Calculated properties

Calculations on Ba4SiBr4 (space group C2/m) with a calculation of effective masses (r2SCAN on HSE06's structure, without spin-orbit coupling) yield a distance from the electrons' edge to the other spin's of 0.00 eV, an electrons' distance to the next band at their edge of 0.85 eV, a holes' least distance to the next band, among the states near their edge of 0.28 eV, a hole mass in the lightest direction of 0.60 mₑ, a distance from the holes' edge to the other spin's of 0.00 eV and a holes' distance to the next band at their edge of 0.41 eV.